Compound  Symmetry  System  Method  Remark  Result
LaCu0.625Al0.375O3  R-3c  statistically disordered mixed crystal  r2SCAN meta-GGA  The cell didn't keep the structure that is given, since the atoms of one kind of site moved 0.09 Å together, so its values are those of a distorted form  mixing energy 22.6 meV per atom; ΔH_mix/[x(1 − x)] 0.482 eV per shared site; net magnetic spin moment μ_spin 0.00 μ_B/atom; crystallographic density D_x 6.96 g/cm^3; (V − V_Vegard)/V_Vegard 0.3 %
Pd0.746Au0.254  Fm-3m  statistically disordered mixed crystal  r2SCAN meta-GGA  -  mixing energy -41.4 meV per atom; ΔH_mix/[x(1 − x)] -0.218 eV per shared site; net magnetic spin moment μ_spin 0.21 μ_B/atom; crystallographic density D_x 13.78 g/cm^3; (V − V_Vegard)/V_Vegard 0.0 %
Sb0.5Bi0.5Te  P-3m1  statistically disordered mixed crystal  r2SCAN+rVV10  -  mixing energy 0.8 meV per atom; ΔH_mix/[x(1 − x)] 0.006 eV per shared site; crystallographic density D_x 7.22 g/cm^3; (V − V_Vegard)/V_Vegard 0.1 %
Mn0.733Zn0.267Ni  Pm-3m  statistically disordered mixed crystal  r2SCAN meta-GGA  -  mixing energy 2.8 meV per atom; ΔH_mix/[x(1 − x)] 0.028 eV per shared site; net magnetic spin moment μ_spin 1.79 μ_B/atom; crystallographic density D_x 7.94 g/cm^3; (V − V_Vegard)/V_Vegard -0.4 %